Computed values

- tetragonal Co8Ni in #139: r2SCAN formation energy relative to the convex hull 18 meV/atom, cohesive energy per atom 4.71 eV atom⁻¹, density of states at the Fermi level 0.75 per eV per atom, bare Sommerfeld coefficient 15.84 mJ/(mol K²), crystal density 9.04 g/cm3
- NiTeSe in Cm: r2SCAN+rVV10 formation energy relative to the convex hull 32 meV/atom, cohesive energy per atom 3.64 eV atom⁻¹, density of states at the Fermi level 0.42 per eV per atom, bare Sommerfeld coefficient 2.97 mJ/(mol K²), crystal density 6.98 g/cm3, E_form (SOC) -0.263 eV atom⁻¹; vs experiment: NiTeSe (kitkaite, P-3m1): density = 7.22 g/cm³ (measured specific gravity)
- tetragonal KLiSe in #129: PET-OMAD-S (machine-learned potential) standard entropy at 298.15 K 103.71 J/(mol K)
- Pt2Al crystal: r2SCAN relative formation volume -5.70 %, formation energy -262.23 kJ/mol, formation energy relative to competing phases -5.85 kJ/mol, Young's modulus of elasticity 248.000 GPa, modulus of hydrostatic compression 226.2 GPa, shear modulus G 94.1 GPa
- monoclinic Se2Te2TiZr in #10: PBEsol+DMFT electronic specific heat coefficient Cel/T 3.588 mJ/(mol K²)
- orthorhombic Al5Co3GeNi3 in #35: PBEsol+DMFT electronic specific heat coefficient Cel/T 31.13 mJ/(mol K²)
- monoclinic Au4HfPd2 in #12: r2SCAN formation energy relative to the convex hull 71 meV/atom, cohesive energy per atom 4.42 eV atom⁻¹, density of states at the Fermi level 0.21 per eV per atom, bare Sommerfeld coefficient 3.50 mJ/(mol K²), crystal density 15.39 g/cm3, E_form (SOC) -0.398 eV atom⁻¹
- orthorhombic CaIn4Pd2 in #62: r2SCAN formation energy relative to the convex hull 28 meV/atom, cohesive energy per atom 3.43 eV atom⁻¹, density of states at the Fermi level 0.40 per eV per atom, bare Sommerfeld coefficient 6.65 mJ/(mol K²), crystal density 7.78 g/cm3
- Hf2Co2Zn in Immm: r2SCAN formation energy relative to the convex hull 60 meV/atom, cohesive energy per atom 5.02 eV atom⁻¹, density of states at the Fermi level 0.49 per eV per atom, bare Sommerfeld coefficient 5.75 mJ/(mol K²), crystal density 11.63 g/cm3, E_form (SOC) -0.294 eV atom⁻¹
- monoclinic Co2Fe8Si in #12: r2SCAN formation energy relative to the convex hull 53 meV/atom, cohesive energy per atom 4.80 eV atom⁻¹, density of states at the Fermi level 0.46 per eV per atom, bare Sommerfeld coefficient 12.0 mJ/(mol K²), crystal density 7.80 g/cm3
- rhombohedral KTe2Y in #166: r2SCAN+rVV10 S_vib(50 K) 27.2 J/(mol K), S_vib(100 K) 73.2 J/(mol K), S_vib(200 K) 134.8 J/(mol K), S_vib(298 K) 173.2 J/(mol K), S_vib(600 K) 242.0 J/(mol K), S_vib(1000 K) 292.8 J/(mol K)
- non-crystalline 58Nb2O5–42La2O3 (mol%): r2SCAN+rVV10 (remark: a learned potential made the glass) lattice vibrational entropy at 300 K 2.67 k_B per atom, zero-point energy per atom 64.5 meV/atom
- Ni2PtB in Cmcm: r2SCAN formation energy relative to the convex hull 13 meV/atom, cohesive energy per atom 5.54 eV atom⁻¹, density of states at the Fermi level 0.48 per eV per atom, bare Sommerfeld coefficient 4.52 mJ/(mol K²), crystal density 12.86 g/cm3, E_form (SOC) -0.234 eV atom⁻¹
- monoclinic AgCl2F4Ir in #12: r2SCAN S_vib(50 K) 41.6 J/(mol K), S_vib(100 K) 96.0 J/(mol K), S_vib(200 K) 185.6 J/(mol K), S_vib(298 K) 251.2 J/(mol K), S_vib(600 K) 380.0 J/(mol K), S_vib(1000 K) 479.2 J/(mol K)
- non-crystalline Sb53Te47: r2SCAN+rVV10 (remark: a learned potential made the glass) lattice vibrational entropy at 300 K 6.05 k_B per atom, zero-point energy per atom 17.0 meV/atom
- tetragonal As2Rh2Y in #129: PBEsol+DMFT electronic specific heat coefficient Cel/T 7.765 mJ/(mol K²)
- Ru4Rh7Pt in P-1: r2SCAN formation energy relative to the convex hull 33 meV/atom, cohesive energy per atom 5.73 eV atom⁻¹, density of states at the Fermi level 1.14 per eV per atom, bare Sommerfeld coefficient 32.2 mJ/(mol K²), crystal density 13.26 g/cm3, E_form (SOC) 0.014 eV atom⁻¹
- cubic CoNbSi in #216: PET-OMAD-S (machine-learned potential) lowest optical phonon frequency at Γ (imaginary shown as negative) 288.8 cm^-1, average linear CTE at 300 K 6.934 ×10⁻⁶ K⁻¹, macroscopic Grüneisen parameter at 300 K 1.656, constant-pressure heat capacity (Cp) at 300 K 65.88 J/(mol K), standard entropy at 298.15 K 67.65 J/(mol K)
- ZnAuF6 in P21/c: r2SCAN Cv(50 K) 40.8 J/(mol K), Cv(100 K) 92.0 J/(mol K), Cv(200 K) 146.4 J/(mol K), Cv(298 K) 170.4 J/(mol K), Cv(600 K) 191.2 J/(mol K), Cv(1000 K) 196.0 J/(mol K)
- TaMn in Pm-3m: PET-OMAD-S (machine-learned potential) average linear CTE at 300 K 7.502 ×10⁻⁶ K⁻¹, macroscopic Grüneisen parameter at 300 K 1.921, constant-pressure heat capacity (Cp) at 300 K 46.68 J/(mol K), standard entropy at 298.15 K 58.94 J/(mol K)
- trigonal CaNbO6Sb in #163: r2SCAN Cv(50 K) 25.2 J/(mol K), Cv(100 K) 66.6 J/(mol K), Cv(200 K) 130.5 J/(mol K), Cv(298 K) 168.3 J/(mol K), Cv(600 K) 207.0 J/(mol K), Cv(1000 K) 217.8 J/(mol K)
- monoclinic Au7Sn in #12: r2SCAN formation energy relative to the convex hull 40 meV/atom, cohesive energy per atom 3.39 eV atom⁻¹, density of states at the Fermi level 0.30 per eV per atom, bare Sommerfeld coefficient 5.68 mJ/(mol K²), crystal density 17.06 g/cm3, E_form (SOC) 0.013 eV atom⁻¹
- tetragonal BFeSr in #129: r2SCAN+rVV10 formation energy relative to the convex hull 148 meV/atom, cohesive energy per atom 4.47 eV atom⁻¹, density of states at the Fermi level 0.49 per eV per atom, bare Sommerfeld coefficient 3.45 mJ/(mol K²), crystal density 4.28 g/cm3
- tetragonal AsLaSc in #129: r2SCAN+rVV10 formation energy relative to the convex hull 33 meV/atom, cohesive energy per atom 5.03 eV atom⁻¹, density of states at the Fermi level 0.45 per eV per atom, bare Sommerfeld coefficient 3.15 mJ/(mol K²), crystal density 5.78 g/cm3